DFT results

At the SevenNet-0 (machine-learned potential) level, trigonal Ni3AuInBi (P3m1) shows a cell volume V (6 atoms) of 96.40 Å³.